DFT results

| Formula | Symmetry | Functional | Result |
|---|---|---|---|
| Cs3TiBr6 | C2/c, No. 15 | r2SCAN+U+rVV10 | mean Bader basin volume (Cs) 38.3 Å³; mean Bader basin volume (Ti) 10.5 Å³; mean Bader basin volume (Br) 40.0 Å³ |
| Tm3Cu4Sn4 | C2/m, No. 12 | r2SCAN | mean Bader basin volume (Tm) 16.5 Å³; mean Bader basin volume (Cu) 16.0 Å³; mean Bader basin volume (Sn) 26.4 Å³ |
| Rb3La2AcSe6 | C2/m, No. 12 | r2SCAN+rVV10 | mean Bader basin volume (Rb) 29.4 Å³; mean Bader basin volume (La) 22.6 Å³; mean Bader basin volume (Ac) 26.1 Å³; mean Bader basin volume (Se) 42.2 Å³ |
| C12H16Br2MnN8 | C2/c, No. 15 | r2SCAN+rVV10 | mean Bader basin volume (Mn) 11.0 Å³; mean Bader basin volume (C) 11.1 Å³; mean Bader basin volume (N) 13.1 Å³; mean Bader basin volume (H) 5.3 Å³; mean Bader basin volume (Br) 38.7 Å³ |
| CsNaZnBr4 | P2_1/m, No. 11 | r2SCAN+rVV10 | mean Bader basin volume (Cs) 39.0 Å³; mean Bader basin volume (Na) 10.4 Å³; mean Bader basin volume (Zn) 13.2 Å³; mean Bader basin volume (Br) 40.8 Å³ |
| InGa5 | Immm, No. 71 | r2SCAN | mean Bader basin volume (In) 26.1 Å³; mean Bader basin volume (Ga) 19.1 Å³ |
| Na2PtH2F8 | C2/m, No. 12 | r2SCAN | mean Bader basin volume (Na) 8.1 Å³; mean Bader basin volume (Pt) 12.3 Å³; mean Bader basin volume (H) 1.0 Å³; mean Bader basin volume (F) 14.7 Å³ |
| wurtzite cobalt(II) oxide | - | r2SCAN+U | mean Bader basin volume (Co) 11.0 Å³; mean Bader basin volume (O) 12.9 Å³ |
| La7RhCl12 | R-3 | r2SCAN+rVV10 | mean Bader basin volume (La) 23.8 Å³; mean Bader basin volume (Rh) 35.6 Å³; mean Bader basin volume (Cl) 35.6 Å³ |
| Cr3Ni | Cmmm, No. 65 | r2SCAN | mean Bader basin volume (Cr) 12.2 Å³; mean Bader basin volume (Ni) 12.8 Å³ |
| ScCoSi3 | Cmmm, No. 65 | r2SCAN | mean Bader basin volume (Sc) 10.9 Å³; mean Bader basin volume (Co) 15.4 Å³; mean Bader basin volume (Si) 16.3 Å³ |
| CaLaPtAu | Amm2 | r2SCAN | mean Bader basin volume (Ca) 14.2 Å³; mean Bader basin volume (La) 22.6 Å³; mean Bader basin volume (Pt) 31.8 Å³; mean Bader basin volume (Au) 32.4 Å³ |
| Ba7In2P2 | Cmmm, No. 65 | r2SCAN | mean Bader basin volume (Ba) 36.2 Å³; mean Bader basin volume (In) 62.9 Å³; mean Bader basin volume (P) 43.1 Å³ |
| Y2PdGa10 | I4/mmm, No. 139 | r2SCAN | mean Bader basin volume (Y) 17.6 Å³; mean Bader basin volume (Pd) 19.4 Å³; mean Bader basin volume (Ga) 19.0 Å³ |
| C6H4N4S | Pbcn | r2SCAN+rVV10 | mean Bader basin volume (C) 9.3 Å³; mean Bader basin volume (H) 2.8 Å³; mean Bader basin volume (N) 18.2 Å³; mean Bader basin volume (S) 24.0 Å³ |
| silver arsenide | I4/mmm, No. 139 | r2SCAN | mean Bader basin volume (Ag) 17.1 Å³; mean Bader basin volume (As) 20.0 Å³ |
| Na2Cd2PoO6 | C2/m, No. 12 | r2SCAN | mean Bader basin volume (Na) 8.6 Å³; mean Bader basin volume (Cd) 14.9 Å³; mean Bader basin volume (Po) 11.9 Å³; mean Bader basin volume (O) 16.1 Å³ |
| Fe2NiAuN | P4/mmm, No. 123 | r2SCAN | mean Bader basin volume (Fe) 9.7 Å³; mean Bader basin volume (Ni) 10.3 Å³; mean Bader basin volume (Au) 20.1 Å³; mean Bader basin volume (N) 8.7 Å³ |
| La8Mg2In | C2/m, No. 12 | r2SCAN | mean Bader basin volume (La) 34.1 Å³; mean Bader basin volume (Mg) 30.8 Å³; mean Bader basin volume (In) 44.0 Å³ |
| ScZr2Cu | P4mm, No. 99 | r2SCAN | mean Bader basin volume (Sc) 13.6 Å³; mean Bader basin volume (Zr) 22.7 Å³; mean Bader basin volume (Cu) 21.9 Å³ |
| Mg3Rh2In | Cmmm, No. 65 | r2SCAN | mean Bader basin volume (Mg) 6.1 Å³; mean Bader basin volume (Rh) 29.2 Å³; mean Bader basin volume (In) 25.0 Å³ |
| C10H10BCl3CuF4N2S2 | P-1, No. 2 | r2SCAN+rVV10 | mean Bader basin volume (N) 13.5 Å³; mean Bader basin volume (H) 4.9 Å³; mean Bader basin volume (Cu) 11.1 Å³; mean Bader basin volume (B) 1.0 Å³; mean Bader basin volume (C) 10.4 Å³; mean Bader basin volume (S) 24.4 Å³ |
| K2CaCuBr5 | Cmc2_1, No. 36 | r2SCAN+rVV10 | mean Bader basin volume (K) 21.0 Å³; mean Bader basin volume (Ca) 13.6 Å³; mean Bader basin volume (Cu) 15.8 Å³; mean Bader basin volume (Br) 38.4 Å³ |
| Sr4Sb2S | Cmce | r2SCAN+rVV10 | mean Bader basin volume (Sr) 22.4 Å³; mean Bader basin volume (Sb) 66.6 Å³; mean Bader basin volume (S) 31.8 Å³ |